| compound | symmetry | functional | volume [Å³ per atom] |
|---|---|---|---|
| RbCrS<sub>2</sub> | R3m | MACE-MPA-0 (machine-learned potential) | 21.9 |
| Sr2(HF2)(PF6)F2 | P-1 | r²SCAN | 13.1 |